Computed values

compound, space group, system, method, remark, result
Fe1 Ga1 N1 Ni2, P4/mmm, -, r2SCAN meta-GGA, -, resistivity times mean free path along worst axis 27.7 ×10⁻¹⁶ Ω m²; spin polarisation of current 23 %
Ag5 Cl12 In2, C2/m, -, r2SCAN+rVV10, -, vibrational free energy (50 K) 24 meV/atom; vibrational free energy (100 K) 17 meV/atom; vibrational free energy (200 K) -9 meV/atom; vibrational free energy (298 K) -46 meV/atom; vibrational free energy (600 K) -204 meV/atom; vibrational free energy (1000 K) -472 meV/atom
Li4MgPt2Zn, P-4m2, -, r2SCAN meta-GGA, -, unscreened plasma energy of free electrons 5.27 eV; least unscreened plasma energy over polarisations 5.01 eV; lowest plasmon 7.02 eV; plasmonic quality −ε1/ε2 at 633 nm 1.1; sunlight absorbed by an opaque piece 28 %; daylight through a 10 nm film 35 %
Ce1 Cs2 Sc2 Se6, C2/m, -, r2SCAN+rVV10, -, elastic constant (C44) 15.1 GPa; elastic constant (C55) 14.6 GPa; elastic constant (C66) 22.6 GPa; elastic constant (C15) -6.0 GPa; elastic constant (C25) 7.6 GPa; elastic constant (C35) 0.3 GPa
Pd2 Sn2 Y1, I4/mmm, -, r2SCAN meta-GGA, -, states at the Fermi level 0.49 per eV per atom
Ac1 F1 S1, P4/nmm, sulfur-site vacancy (V_S), r2SCAN with HSE06 band edges, further charges may be stable, zero phonon line (hole capture at charge +1) 2.46 eV; relaxation energy (hole capture at charge +1) 0.81 eV; mean phonon energy (hole capture at charge +1) 21 meV; lower bound on the Huang Rhys factor (hole capture at charge +1) 38.0; classical barrier to nonradiative capture (hole capture at charge +1) 0.84 eV; emission peak if radiative (hole capture at charge +1) 1.65 eV
Fr1 K2 Po4 Ta1, I-42m, -, HSE06 hybrid DFT, -, calculated least direct gap 1.58 eV; calculated band gap with spin-orbit coupling 1.15 eV; calculated least direct gap with spin-orbit coupling 1.15 eV
AuSe, C2/c, -, r2SCAN meta-GGA, -, absorption of a small sphere in water (400 to 700 nm) 17 μm²/μm³; absorption of a small sphere in water (700 to 1350 nm) 1.8 μm²/μm³
Ga3 Rh4 Sn1 Sr2, P-4m2, -, r2SCAN meta-GGA, -, absorption of a small sphere in water (400 to 700 nm) 24 μm²/μm³; absorption of a small sphere in water (700 to 1350 nm) 5.4 μm²/μm³
Ca1 S2 Sn1, P4/mmm, -, vdW-DF-cx, -, bulk modulus 59 GPa
Be1 Te2 Zn1, I-42d, -, r2SCAN+rVV10, -, energy above hull 6 meV/atom; cohesive energy 3.14 eV/atom; density 5.46 g/cm³; formation energy with spin-orbit coupling -0.481 eV/atom
P63/mmc Hf(10-11) on Pnnm FeSe2(001), -, -, r2SCAN+rVV10, -, shortest distance across 2.41 Å; interface dipole -0.74 eV